Simulation summary

Compound	Symmetry	Theory	Result
Ru4La3Si12	#64	DFT-r2SCAN	cell volume (76 atoms) 1290 Å³
LiLuZn2Te4	R3m	r2SCAN+rVV10	cell volume (hexagonal axes, Z = 3) 696.7 Å³
stannite-type ZnCu2GeS4	-	DFT (LDA)	cell volume 282.8 Å³; number of atoms in the cell 16
heazlewoodite (Ni3S2)	-	DFT-PBEsol	cell volume (hexagonal axes, 15 atoms) 192.6 Å³
TiPd3TeSe7	#8	rev-vdW-DF2	cell volume 512.6 Å³; number of formula units Z 2
CrV5	#65	DFT-r2SCAN	cell volume 155.3 Å³; number of formula units Z 2
alpha-Bi2Se3	-	PBE+D4	cell volume (hexagonal axes) 421.4 Å³; number of formula units Z 3; volume per atom 28.10 Å³
FeVO3	R3c	r2SCAN+U	cell volume (hexagonal axes) 304.8 Å³; number of formula units Z 6